DFT results

Task: estimate the band alignment in G0W0 (on r2SCAN's bands) result for a (10-1)-oriented NaPb₂IO₆ surface [P2₁/c, #14].
Answer: surface quasiparticle ionisation energy (IE) from G_0W_0 7.09 eV and surface electron affinity from one-shot GW 2.19 eV

Q: What does band alignment in G0W0 (on r2SCAN's bands) give for a (010)-oriented ordered PbZr₀.₅Ti₀.₅O₄ surface [P2/c, #13] (remark: about 0.3 eV more on a face of like energy)?
A: The surface quasiparticle ionisation energy (IE) from G_0W_0 is 8.09 eV and the E_vac − E_CBM (G0W0, most stable face) is 4.85 eV.